DFT results

| Formula | Symmetry | System | Functional | Result |
|---|---|---|---|---|
| monoclinic Ag2 In2 Se3 Te1 (001) | C2 | top layer Ag, then Te, from the bulk band edges | r²SCAN+rVV10 | surface ionization energy 5.33 eV |
| MgV2S6 | C2/m | - | PBEsol | volume 22.2 Å³ per atom |
| Ac(SO4)F | C2/m | - | r2SCAN | energy above hull 42 meV/atom; cohesive energy 5.42 eV/atom; density 4.77 g/cm³; formation energy with spin-orbit coupling -2.747 eV/atom |
| cubic SrF$_2$(110)/orthorhombic SiB$_3$(110) interface | - | - | r²SCAN+rVV10 with HSE06 band edges | valence offset (film less substrate) -5.51 eV; conduction offset (film less substrate) 1.37 eV |